First-principles data

vdW-DF-C09 gives BaPbTe$_2$ (space group P4/mmm, tetragonal) a volume of the conventional unit cell of 153.1 Å³ and a number of formula units Z of 1.
r²SCAN predicts that lutetium tantalate (space group P4/nbm, tetragonal) has a volume of the conventional unit cell of 130.2 Å³ and a number of formula units Z of 2.
optB86b-vdW gives rocksalt vanadium monocarbide (space group Fm-3m, cubic) a volume of the conventional unit cell (8 atoms) of 71.07 Å³ and a volume per atom of 8.884 Å³.
r2SCAN+rVV10 predicts that C12H6HgI2N2O2 (space group Cc) has a volume of the conventional unit cell (100 atoms) of 1366 Å³.
r2SCAN+rVV10 predicts that Cs$_2$LiPbBr$_5$ (space group Cmc2$_1$, orthorhombic) has a volume of the conventional unit cell of 1317 Å³ and a number of atoms in the cell of 36.
MACE-MPA-0 (machine-learned potential) predicts that Ag$_3$AsS$_3$Te (space group R3m, rhombohedral) has a volume of the conventional unit cell (hexagonal axes, 24 atoms) of 810.5 Å³ and a volume per atom of 33.77 Å³.
PBEsol predicts that KNiSe (space group P6$_3$/mmc, hexagonal) has a volume of the conventional unit cell (Z = 2) of 136.0 Å³ and a volume per atom of 22.67 Å³.
GFN1-xTB (tight binding) gives VMo$_3$SSe$_7$ (space group Pm, monoclinic) (remark: doubtful: it relaxed to a cell whose proportions differ from the given one's by over 8%) a volume of the conventional unit cell of 224.2 Å³ and a number of formula units Z of 1.
r²SCAN gives ZrFe$_3$Ge$_2$ (space group P6/mmm, hexagonal) a volume of the conventional unit cell of 87.54 Å³ and a number of formula units Z of 1.
HSEsol gives Cu2SiSe3 (space group Cc) a volume of the conventional unit cell (Z = 4) of 487.4 Å³.
CHGNet 0.3.0 (machine-learned potential) gives lithium niobate-type TiFeO$_3$ a volume of the conventional unit cell (hexagonal axes, Z = 6) of 325.2 Å³ and a volume per atom of 10.84 Å³.
PBEsol predicts that Cd$_2$PbS$_2$Te (space group Imm2, orthorhombic) (remark: doubtful: it relaxed to a cell whose proportions differ from the given one's by over 8%) has a volume of the conventional unit cell of 340.2 Å³ and a number of atoms in the cell of 12.